{"formula": "CdI2-type silicon(IV) sulfide", "xc": "r2SCAN+rVV10", "total spin moment per formula unit [μB]": 0.00}
{"formula": "monoclinic Cs3P2", "sg": "C2/c", "xc": "r2SCAN+rVV10", "total spin moment per formula unit [μB]": 1.0}
{"formula": "orthorhombic NiPt3", "sg": "Pmmm", "xc": "DFT-LDA", "total spin moment per formula unit [μB]": 1.05}
{"formula": "monoclinic Ga3Nb4Y2C3", "sg": "C2/c", "xc": "r²SCAN", "total spin moment per formula unit [μB]": 0.63}
{"formula": "cubic RuIr", "sg": "Pm-3m", "xc": "PBEsol+SOC", "total spin moment per formula unit [μB]": 0.08}
{"formula": "orthorhombic Ti2La3O7", "sg": "Fmmm", "xc": "r2SCAN+U", "total spin moment per formula unit [μB]": 0.00}
{"formula": "cubic Ru3Si", "sg": "Fm-3m", "xc": "vdW-DF2", "total spin moment per formula unit [μB]": 1.57}
{"formula": "rhombohedral CoBaF6", "sg": "R-3m", "xc": "HISS", "remark": "other calculations of this phase find no net moment", "total spin moment per formula unit [μB]": 5.00}
{"formula": "trigonal Ir2Re6HfScHo2", "sg": "P3m1", "xc": "r²SCAN", "remark": "4f moments left out", "total spin moment per formula unit [μB]": 0.00}
{"formula": "tetragonal InRbCl2F2", "sg": "P4/mmm", "xc": "r2SCAN+rVV10", "total spin moment per formula unit [μB]": 0.00}
{"formula": "orthorhombic TbGeO3F", "sg": "Cmc21", "xc": "r²SCAN", "remark": "4f moments left out", "total spin moment per formula unit [μB]": 0.00}
{"formula": "inverse spinel SnCo2O4", "sg": "Imma", "xc": "r²SCAN", "total spin moment per formula unit [μB]": 0.00}
{"formula": "trigonal La2TeS2", "sg": "P-3m1", "xc": "HSE06+D3", "total spin moment per formula unit [μB]": 0.00}
{"formula": "orthorhombic Ga2CoGd", "sg": "Cmmm", "xc": "r²SCAN", "remark": "other calculations of this phase find no net moment", "total spin moment per formula unit [μB]": 7.01}
{"formula": "tetragonal HfLi2Cs2O4", "sg": "P42/mcm", "xc": "HSE", "total spin moment per formula unit [μB]": 0.00}
{"formula": "IOF3", "sg": "P212121", "xc": "HSE06+D3", "total spin moment per formula unit [μB]": 0.00}